{"compound": "Sc6C3S", "space_group": "P21/m", "method": "DFT (r2SCAN)", "n(Sc 3d) per atom summed over filled states": 1.8, "mean energy of the filled scandium 3d states measured from the Fermi level [eV]": -2.39, "n(C 2p) per atom summed over filled states": 3.5, "mean energy of the filled carbon 2p states measured from the Fermi level [eV]": -2.38, "n(S 3p) per atom summed over filled states": 4.8, "mean energy of the filled sulfur 3p states measured from the Fermi level [eV]": -5.16}